Computed values

[LDA] InGaPAs in P3m1, trigonal: unit cell volume = 93.97 Å³, number of formula units Z = 1
[r2SCAN+rVV10] alpha-GeTe in R3m: unit cell volume (hexagonal axes) = 163.0 Å³, number of atoms in the cell = 6, volume per atom = 27.16 Å³
[r²SCAN] SrLaZn2Si2 in P-3m1: volume of the conventional unit cell = 139.1 Å³, number of atoms in the cell = 6
[r2SCAN+rVV10] Y5AlBi2 in Pnma: cell volume V = 917.4 Å³, number of atoms in the cell = 32
[PET-MAD-S 1.6 (machine-learned potential)] Zr2Sn2GeC3 in Cmm2, orthorhombic: unit cell volume = 303.0 Å³, number of atoms in the cell = 16, volume per atom = 18.94 Å³
[GFN1-xTB (tight binding)] In8PAs7 in I-42m, tetragonal: unit cell volume = 892.7 Å³, number of atoms in the cell = 32, volume per atom = 27.90 Å³
[r²SCAN] Sc5PtCu4 in P4/mmm, tetragonal: unit-cell volume (Z = 1) = 171.2 Å³
[r2SCAN+rVV10] CsKThBr6 in P-31c, trigonal: volume of the unit cell (Z = 2) = 789.1 Å³, volume per atom = 43.84 Å³
[PET-OMat-S (machine-learned potential)] FeCo2NiB2 in Cm: unit cell volume = 105.2 Å³, number of atoms in the cell = 12, volume per atom = 8.767 Å³
[LAK] Mg4PbSi in P4/mmm, tetragonal: conventional cell volume (6 atoms) = 145.0 Å³, volume per atom = 24.17 Å³
[r²SCAN] calcium ferrite-type NaAlSiO4: conventional cell volume (Z = 4) = 245.0 Å³
[LDA] Cu2PdSn in P4/mmm, tetragonal: volume of the conventional unit cell (4 atoms) = 56.07 Å³, volume per atom = 14.02 Å³
[GGA-PBEsol] ZrRuIrAl in F-43m, cubic: unit-cell volume = 244.4 Å³, number of atoms in the cell = 16
[GGA-PBEsol] Ga3AlAs2Sb2 in R3m: unit cell volume (hexagonal axes) = 617.8 Å³, number of atoms in the cell = 24
[GGA-PBEsol] Ag4Al3GaSe4Te4 in C2, monoclinic: unit cell volume (32 atoms) = 861.6 Å³
[GGA-PBEsol] W4CuGa in I422, tetragonal: conventional cell volume (Z = 2) = 175.7 Å³
[PET-OMat-S (machine-learned potential)] SiGe5P8 in Pm, monoclinic: cell volume V = 325.6 Å³, number of atoms in the cell = 14
[WC] MgGa2As2 in R-3m, rhombohedral: unit cell volume (hexagonal axes, Z = 3) = 324.2 Å³
[r²SCAN] ScNi in Pm-3m, cubic: cell volume V = 31.14 Å³, number of atoms in the cell = 2
[HSE06] TeO2 in Fdd2: unit cell volume = 388.8 Å³, number of formula units Z = 8
[GGA-PBE] titanium aluminide (TiAl) in P-6m2, hexagonal: cell volume V = 33.44 Å³, number of atoms in the cell = 2, volume per atom = 16.72 Å³
[r²SCAN] In2AlSb3 in Cmc21: conventional cell volume (Z = 4) = 794.5 Å³
[r²SCAN] L21 Ru2TiSn: volume of the conventional unit cell = 245.3 Å³, number of formula units Z = 4
[HISS] Mg2CuAgAl2 in C2/m, monoclinic: unit cell volume (Z = 2) = 204.9 Å³
[optB88-vdW] Ge3Si in P-4m2, tetragonal: cell volume = 92.86 Å³, number of formula units Z = 1, volume per atom = 23.21 Å³
[HSE06] ZrPbO4 in I41md, tetragonal: volume of the conventional unit cell (Z = 4) = 319.4 Å³, volume per atom = 13.31 Å³
[GGA-PBEsol] Ca2Ag4SnGe3 in Amm2, orthorhombic: cell volume = 417.6 Å³, number of atoms in the cell = 20, volume per atom = 20.88 Å³
[r²SCAN] W7Re2B4C7 in P-6m2, hexagonal: cell volume (20 atoms) = 200.6 Å³
[r²SCAN] RbAgInCl6 in C2, monoclinic: unit cell volume (18 atoms) = 563.3 Å³
[optB88-vdW] CdGe2SnTe5 in P3m1: conventional cell volume = 277.3 Å³, number of formula units Z = 1
[r²SCAN] TiHf2SiO8 in Pm, monoclinic: unit-cell volume (12 atoms) = 128.9 Å³
[r2SCAN+rVV10] KCdAs in P63/mmc, hexagonal: unit-cell volume = 173.7 Å³, number of atoms in the cell = 6